Computed values

With r2SCAN+rVV10, we obtain for Sn-119 Moessbauer spectrometry of orthorhombic Sn3TeS2 [Immm, orthorhombic] a mean isomer shift against CaSnO3 or SnO2 of 3.68 mm/s.
With DFT-r2SCAN, we obtain for Sn-119 Moessbauer spectrometry of orthorhombic intermetallic BaAl2Sn2 [Pnma, orthorhombic] a mean isomer shift against CaSnO3 or SnO2 of 1.85 mm/s.
Calculations on Sn-119 Moessbauer spectrometry of orthorhombic intermetallic Y2Rh4Sn3 [Cmce, orthorhombic] with DFT-r2SCAN yield a mean isomer shift against CaSnO3 or SnO2 of 1.53 mm/s.
Calculations on Sn-119 Moessbauer spectrometry of monoclinic CaSn5Br12 (calcium tin bromide) [C2/m, monoclinic] with r2SCAN+rVV10 yield a mean isomer shift against CaSnO3 or SnO2 of 4.27 mm/s.
With DFT-r2SCAN, we obtain for Sn-119 Moessbauer spectrometry of tetragonal intermetallic Ca4ScSn3 [I4/mcm, tetragonal] a mean isomer shift against CaSnO3 or SnO2 of 1.84 mm/s.